## LiCa2PaTe4 (lithium calcium protactinium telluride) (No. 10)
r2SCAN+rVV10 results
E_hull: 56 meV atom⁻¹
cohesion energy: 4.30 eV atom⁻¹
DOS(EF): 0.22 per eV per atom
bare electronic specific heat coefficient γ: 4.16 mJ/(mol K²)
density: 5.59 g/cc
formation energy with SOC: -1.424 eV atom⁻¹